Simulation summary

compound & space group & theory & remark & net moment [μB/formula unit] \\
\hline
MnCrI$_{4}$ & P2/c, monoclinic & r2SCAN+U & - & 0.00 \\
MoSi & Pm-3m & r2SCAN meta-GGA & the magnetic order is undecided & 0.2 \\
Y$_{2}$FeSi$_{2}$ & C2/m, monoclinic & r2SCAN meta-GGA & - & 0.00 \\
ScMnCo$_{2}$Ge$_{2}$ & Pmn2$_{1}$, orthorhombic & r2SCAN meta-GGA & - & 0.00 \\
Sn3Ge & I-42d & r2SCAN meta-GGA & - & 0.00 \\
CoCu8 & I4/mmm & r2SCAN meta-GGA & - & 0.00 \\
HfNbMn$_{2}$ & P4/mmm, tetragonal & PBEsol+SOC & - & 0.35 \\
YScCu$_{2}$ & Fm-3m, cubic & r2SCAN meta-GGA & - & 0.00 \\
Cr$_{2}$Si$_{2}$O$_{7}$ & P-31m, trigonal & r2SCAN+U & - & 0.00 \\
Co$_{2}$Ni$_{3}$Cu & P-3m1, trigonal & r2SCAN+rVV10 & - & 5.71 \\
CdZnSe2 & P-4m2 & HSEsol & - & 0.00 \\
DyRhSi & I4$_{1}$md, tetragonal & r2SCAN meta-GGA & 4f moments left out & 0.00 \\
PrAsTe & Pnma, orthorhombic & r2SCAN+SOC & other calculations of this phase find no net moment & 2.00 \\
SrMg$_{2}$As$_{2}$ & P-3m1, trigonal & r2SCAN+rVV10 & - & 0.00 \\
L12 Pd$_{3}$Fe & - & revPBE & - & 4.27 \\
VMn$_{2}$Al & Fm-3m, cubic & DFT (PBEsol) & doubtful & 1.98 \\
AlB2-type CrB$_{2}$ & - & DFT (PBEsol) & - & 0.00 \\
Pt$_{3}$Ir$_{2}$Co & Cmmm, orthorhombic & N12 & another spin order may be lower & 2.47 \\
GeSiO4 & I41md & HSE06 hybrid DFT & - & 0.00 \\
MoCo & P-6m2, hexagonal & DFT (PBEsol) & - & 0.40 \\
Lu(TeO$_{3}$)F & P2$_{1}$/m, monoclinic & r2SCAN meta-GGA & - & 0.00 \\
TlAgTe$_{2}$ & R-3m, rhombohedral & DFT (PBE) & - & 0.00 \\
BiVS$_{4}$ & P-6m2, hexagonal & DFT (PBE) & another spin order may be lower & 0.82 \\
γ-In$_{2}$Se$_{3}$ & P6$_{1}$, hexagonal & r2SCAN+rVV10 & - & 0.00 \\
LaBiSe & P4/nmm, tetragonal & r2SCAN+rVV10 & - & 0.00 \\
MnCo2Tl3 & P4/mmm & MS-B86bl & another spin order may be lower & 5.75 \\
AlRh2V3O12 & Cmcm & DFT-LDA & - & 0.00 \\
Cs$_{2}$CrOBr$_{5}$ & I4mm, tetragonal & r2SCAN+rVV10 & another spin order may be lower & 0.96 \\
BaB$_{4}$O$_{7}$ & Pmn2$_{1}$, orthorhombic & r2SCAN meta-GGA & - & 0.00 \\
CuCdAlTe$_{3}$ & Cm, monoclinic & r2SCAN meta-GGA & - & 0.00 \\
FeNi$_{8}$ & C2/m, monoclinic & r2SCAN meta-GGA & - & 8.69 \\
γ-Cu$_{2}$V$_{2}$O$_{7}$ & - & r2SCAN meta-GGA & - & 0.00 \\